Calculated properties

Crystal & Symmetry & System & Theory & Surface ionisation energy by G0W0 at the most stable face [eV] & Surface electron affinity by G0W0 at the most stable face [eV] \\
\hline
ordered CaGe0.5Si0.5N2 & I-4 & (1 1 0)-oriented surface & band alignment in G0W0 (on r2SCAN's bands) & 5.82 & 0.37 \\
lanthanum orthophosphate (LaPO4) & P6_222 & (10-10)-oriented surface & band alignment in G0W0 (on r2SCAN's bands) & 9.34 & 0.76 \\